We ran LDA on MnNi5 [Cmmm] and found that its magnetic moment per formula unit is 5.57 μB.
We ran r2SCAN+U on CoVO4 [R-3] and found that its magnetic moment per formula unit is 0.00 μB.
We ran r2SCAN+rVV10 on LiLaSiS4 [I-4] and found that its magnetic moment per formula unit is 0.00 μB.
We ran r2SCAN on CuRuCoNi [F-43m] (remark: another spin order may be lower) and found that its magnetic moment per formula unit is 4.35 μB.
We ran PBEsol on YNiSi [I4<sub>1</sub>md] and found that its magnetic moment per formula unit is 0.00 μB.
We ran r2SCAN on MgCuAl2 [Cmcm] and found that its magnetic moment per formula unit is 0.00 μB.
We ran r2SCAN on AgO [P4<sub>2</sub>/mmc] and found that its magnetic moment per formula unit is 0.00 μB.
We ran r2SCAN+U+rVV10 on Tl<sub>3</sub>Mn<sub>2</sub>Br<sub>3</sub>Cl<sub>4</sub> [Immm] and found that its magnetic moment per formula unit is 0.00 μB.
We ran r2SCAN on Fe<sub>2</sub>Sn [P-3m1] (remark: another spin order may be lower) and found that its magnetic moment per formula unit is 4.84 μB.
When CsKLiCuTe<sub>2</sub> [P-4m2] is calculated with HSEsol, the magnetic moment per formula unit is 0.00 μB.
We ran N12 on CoSb<sub>2</sub>O<sub>6</sub> [P-31m] (remark: other calculations of this phase find no net moment) and found that its magnetic moment per formula unit is 3.00 μB.
When MnFe<sub>3</sub> [P4/mmm] is calculated with WC (remark: other calculations of this phase find no net moment), the magnetic moment per formula unit is 7.10 μB.
When WNbCrN<sub>3</sub> [R32] is calculated with BLYP (remark: another spin order may be lower), the magnetic moment per formula unit is 1.56 μB.
We ran PBEsol on Pb<sub>2</sub>SbVO<sub>6</sub> [Amm2] (remark: another spin order may be lower) and found that its magnetic moment per formula unit is 1.46 μB.
We ran vdW-DF2 on Ti<sub>3</sub>Rh<sub>2</sub>Ag [P4/mmm] (remark: another spin order may be lower) and found that its magnetic moment per formula unit is 0.99 μB.
When TiOF<sub>2</sub>·2H<sub>2</sub>O [P2<sub>1</sub>] is calculated with r2SCAN+rVV10, the magnetic moment per formula unit is 0.00 μB.
We ran r2SCAN+rVV10 on Y<sub>2</sub>SiCl<sub>2</sub> [R-3m] and found that its magnetic moment per formula unit is 0.00 μB.
When Cu<sub>3</sub>NiO<sub>4</sub> [Pmn2<sub>1</sub>] is calculated with PBE+U (remark: another spin order may be lower), the magnetic moment per formula unit is 1.0 μB.
When Zn<sub>4</sub>MnSe<sub>4</sub>Te [I-4] is calculated with PBEsol+U (remark: another spin order may be lower), the magnetic moment per formula unit is 5.0 μB.
When Ti<sub>3</sub>In [Pm-3n] is calculated with r2SCAN (remark: the magnetic order is undecided), the magnetic moment per formula unit is 0.00 μB.
When RbInH<sub>4</sub> [I4<sub>1</sub>/a] is calculated with PBEsol, the magnetic moment per formula unit is 0.00 μB.
We ran r2SCAN+rVV10 on GaAl<sub>4</sub>As<sub>5</sub> [P2<sub>1</sub>] and found that its magnetic moment per formula unit is 0.00 μB.
We ran r2SCAN on TlIO<sub>3</sub> [R3m] and found that its magnetic moment per formula unit is 0.00 μB.
We ran HSE06 on CoSbO<sub>4</sub> [I4<sub>1</sub>md] and found that its magnetic moment per formula unit is 0.00 μB.
When NH6B [Pmn21] is calculated with PBE, the magnetic moment per formula unit is 0.00 μB.
We ran r2SCAN on WMn3B4 [Pm] and found that its magnetic moment per formula unit is 7.18 μB.
When HfRuVSi2 [I-4m2] is calculated with PBEsol+SOC (remark: another spin order may be lower), the magnetic moment per formula unit is 0.67 μB.
When (BF<sub>3</sub>)<sub>3</sub>(OF<sub>2</sub>)<sub>2</sub> [C2] is calculated with r2SCAN+rVV10, the magnetic moment per formula unit is 0.00 μB.
We ran PBEsol on Ni<sub>3</sub>O [P6<sub>3</sub>22] (remark: another spin order may be lower) and found that its magnetic moment per formula unit is 0.94 μB.
We ran LDA on Cu<sub>4</sub>GaAsO<sub>8</sub> [I-4m2] and found that its magnetic moment per formula unit is 0.01 μB.
We ran PBE+U on NaCrF<sub>4</sub> [P2<sub>1</sub>/c] and found that its magnetic moment per formula unit is 0.00 μB.
When ZnAs2O4 [P42/mbc] is calculated with r2SCAN+rVV10, the magnetic moment per formula unit is 0.00 μB.